{"compound": "V6SnSb", "space_group": "Pm-3", "method": "HSE06 hybrid DFT", "remark": "doubtful: the cells may be in different spin or electronic states, so their differences needn't come from the stated change", "DOS within ~0.2 eV of E_F [states/eV per atom]": 0.555}
{"compound": "Hf2TiN", "space_group": "Cmmm", "method": "LDA (VWN)", "DOS within ~0.2 eV of E_F [states/eV per atom]": 0.648, "average Fermi velocity [10⁵ m/s]": 3.003}
{"compound": "Mn4C3O", "space_group": "Cmmm", "method": "DFT (PBEsol)", "DOS within ~0.2 eV of E_F [states/eV per atom]": 0.491, "degree of spin polarisation around E_F [%]": 22.53, "isotropic shear modulus μ (Hill approximation) [GPa]": 130.1, "polycrystalline Young's modulus (Hill) [GPa]": 335.1, "largest on-site spin moment [μB]": 2.356, "isotropic Poisson ratio (VRH)": 0.288}
{"compound": "La2Cr2O3Se2", "space_group": "I4/mmm", "system": "on the lattice of La2Cr2O3S2", "method": "DFT (PBEsol)", "DOS within ~0.2 eV of E_F [states/eV per atom]": 0.479, "degree of spin polarisation around E_F [%]": 11.87, "largest on-site spin moment [μB]": 1.482}
{"compound": "Ti4AlSiC2", "space_group": "P-6m2", "method": "HISS", "DOS within ~0.2 eV of E_F [states/eV per atom]": 0.284}
{"compound": "Hf3TiTe8", "space_group": "R-3m", "system": "sheet, 3 layers", "method": "HSE06+D3(BJ)", "remark": "doubtful", "DOS within ~0.2 eV of E_F [states/eV per atom]": 0.130}
{"compound": "Au2PBi", "space_group": "I-42d", "system": "with the lattice vectors of In2PBi", "method": "DFT (PBEsol)", "DOS within ~0.2 eV of E_F [states/eV per atom]": 0.780}
{"compound": "ScPdAg", "space_group": "P6_3/mmc", "method": "HSE06 hybrid DFT", "DOS within ~0.2 eV of E_F [states/eV per atom]": 0.514}